Task: estimate the r²SCAN result for hexagonal Al₃ZrLa₂ (P6₃/mmc).
Answer: calculated density 5.10 g/cm³, ΔE vs. competing phases 71 meV/atom, E_coh 4.48 eV per atom and DOS at E_F 0.73 per eV per atom

Q: What does r2SCAN+rVV10 give for monoclinic TiNaKO₃ (C2/c)?
A: The calculated density is 3.12 g/cm³, the ΔE vs. competing phases is -14 meV/atom and the E_coh is 5.30 eV per atom.

Task: estimate the r²SCAN result for tetragonal CdZr (P4/nmm).
Answer: calculated density 7.75 g/cm³, ΔE vs. competing phases 10 meV/atom, E_coh 3.51 eV per atom and DOS at E_F 0.70 per eV per atom

Q: What does optB86b-vdW give for PdTeI4 (P21/c)?
A: The calculated density is 5.73 g/cm³ and the ΔE vs. competing phases is 89 meV/atom.